Calculated properties

Task: estimate the r²SCAN result for CsSr2LaMg8Al8N16 [No. 87].
Answer: average volume per atom 13 A^3/atom

Q: What does r2SCAN+rVV10 give for PbPaUS6 [No. 163]?
A: The average volume per atom is 27 A^3/atom.

Task: estimate the DFT-LDA result for RbYO2 [No. 166].
Answer: average volume per atom 16 A^3/atom

Task: estimate the r²SCAN result for La2Pt3Al4Si [No. 115].
Answer: average volume per atom 20 A^3/atom

Task: estimate the r²SCAN result for PaPtBe [No. 194].
Answer: average volume per atom 18 A^3/atom

Q: What does r²SCAN give for YCu6O8Br [Fm-3m]?
A: The average volume per atom is 12 A^3/atom.

Task: estimate the r²SCAN result for CaZnSn2 [No. 156].
Answer: average volume per atom 27 A^3/atom

Q: What does DFT-LDA give for ordered AlP0.5As0.5 [No. 115] (at 4 GPa)?
A: The average volume per atom is 20 A^3/atom.

Task: estimate the HSE result for CaLaMg4 [No. 71].
Answer: average volume per atom 30 A^3/atom

Task: estimate the r²SCAN result for Sc3PTe [No. 11].
Answer: average volume per atom 22 A^3/atom

Q: What does r²SCAN give for EuIr2As2 [No. 129]?
A: The average volume per atom is 18 A^3/atom.

Q: What does r²SCAN give for Pb4MgTiNb2O12 [No. 25]?
A: The average volume per atom is 13 A^3/atom.

Q: What does r²SCAN give for Ca4AgAu3 [No. 139]?
A: The average volume per atom is 24 A^3/atom.

Task: estimate the r²SCAN result for Cr3N [No. 182].
Answer: average volume per atom 10 A^3/atom

Task: estimate the GGA-PBEsol result for MgScWO4 [No. 74].
Answer: average volume per atom 11 A^3/atom

Q: What does r²SCAN give for Pd3Zn3Al2 [No. 189]?
A: The average volume per atom is 15 A^3/atom.